DFT results

Crystal & Symmetry & Method & Result \\
\hline
TaMnRuAl & P4mm & r2SCAN & interband ε2 (0.5 eV) 68; interband ε2 (0.75 eV) 45; interband ε2 (1 eV) 33; interband ε2 (1.25 eV) 21; interband ε2 (1.5 eV) 23; interband ε2 (2 eV) 24 \\
ZrCo2GaAl4 & I4/mmm & r2SCAN & interband ε2 (0.5 eV) 37; interband ε2 (0.75 eV) 28; interband ε2 (1 eV) 27; interband ε2 (1.25 eV) 27; interband ε2 (1.5 eV) 21; interband ε2 (2 eV) 18 \\
La3IrSn3Ge2 & P-62m & r2SCAN & interband ε2 (0.5 eV) 47; interband ε2 (0.75 eV) 47; interband ε2 (1 eV) 32; interband ε2 (1.25 eV) 25; interband ε2 (1.5 eV) 27; interband ε2 (2 eV) 18 \\
Mg4Al3 & P6/mmm & r2SCAN & interband ε2 (3 eV) 5.3; interband ε2 (5 eV) 1.2 \\